Computed values

formula & symmetry & case & method & remark & enthalpy of formation [eV atom⁻¹] \\
\hline
orthorhombic CaHAs & Pnma, #62 & - & r²SCAN & - & -0.82 \\
cubic Ba$_2$ScSbO$_6$ & Fm$\bar{3}$m, #225 & - & r²SCAN & - & -2.95 \\
cubic zirconium dodecaboride & Fm$\bar{3}$m, #225 & - & r²SCAN & - & -0.23 \\
tetragonal Co$_6$NiPt & P4/mmm, #123 & superlattice with a 1 + 1 repeat & MACE-MPA-0 (machine-learned potential) & - & 0.01 \\
tetragonal Ta$_{11}$W$_5$Pb & P4/nmm, #129 & - & r2SCAN+rVV10 & - & -0.02 \\
orthorhombic UOsB$_4$ & Cmmm, #65 & - & r²SCAN & - & -0.53 \\
Zr2Ta & Cm & - & r²SCAN & - & 0.13 \\
rhombohedral NaNb$_4$(PO$_4$)$_6$ & R$\bar{3}$, #148 & - & r²SCAN & - & -2.58 \\
monoclinic Ti$_4$C$_3$ & C2/m, #12 & - & r²SCAN & - & -0.83 \\
cubic CuPt$_3$Al$_8$ & Pm$\bar{3}$m, #221 & - & r²SCAN & - & -0.78 \\
ZrTiSe4 & P-1 & - & r²SCAN & - & -1.32 \\
tetragonal MnFeSi$_4$ & P4/mmm, #123 & - & MACE-MPA-0 (machine-learned potential) & - & -0.37 \\
trigonal SrAl$_2$C$_2$ & P$\bar{3}$m1, #164 & - & r²SCAN & - & -0.28 \\
MgNi5As3 & Cmcm & - & r²SCAN & - & -0.30 \\
tetragonal Sc$_5$Au$_2$Sb & I4/mcm, #140 & - & r²SCAN & - & -0.80 \\
CsRb2AsF6 & R3 & - & GGA-PBEsol & - & -2.52 \\
Hg3AsS4Cl & P63mc & - & PBE+D3 & - & -0.28 \\
tetragonal EuAu$_2$AlSi & P4/nmm, #129 & - & r²SCAN & - & -0.69 \\
orthorhombic Ag$_2$In$_4$BiSbS$_4$ & C222, #21 & - & HSE & - & -0.33 \\
V3Ge0.5Ga0.5 & Pm-3n & random alloy & r²SCAN & - & -0.31 \\
hexagonal Cu$_3$Zn$_2$Si & P6$_3$/mmc, #194 & - & r²SCAN & - & -0.02 \\
Lu2InSn3O6 & C2/m & - & LDA & doubtful: it includes the strain energy of another functional's geometry & -2.33 \\
tetragonal Ti$_2$RhCu & P4/mmm, #123 & - & r²SCAN & - & -0.44 \\
monoclinic ScBi$_3$Se$_2$Te$_4$ & Pm, #6 & - & optB88-vdW & doubtful: it includes the strain energy of another functional's geometry & -0.57 \\
monoclinic Na$_2$CdGe$_2$Se$_6$ & Cc, #9 & - & rVV10 & - & -0.57 \\
cubic BaSr$_3$Ag$_4$ & Im$\bar{3}$m, #229 & - & r²SCAN & - & -0.22 \\
Ag3Al5 & Cm & - & HSE & - & -0.03 \\
orthorhombic BaAg$_4$Ga$_2$ & Cmmm, #65 & - & r²SCAN & - & -0.23 \\
tetragonal SbSeO & I4/mmm, #139 & - & HSE & - & -0.57 \\
hexagonal Na$_3$Ba$_3$Sb$_2$Bi & P$\bar{6}$2m, #189 & - & LDA & doubtful: it includes the strain energy of another functional's geometry & -0.92 \\
orthorhombic W$_5$Co & Cmmm, #65 & - & r²SCAN & doubtful: it includes the strain energy of another functional's geometry & 0.14 \\
ZrH2S & R3m & - & r²SCAN & - & -1.03 \\